DFT results

| compound | space group | functional | unit cell volume [Å³] | number of formula units Z |
|---|---|---|---|---|
| tetragonal Cs2AgCuBr6 | I4/mmm, tetragonal | HSE06 | 683.0 | 2 |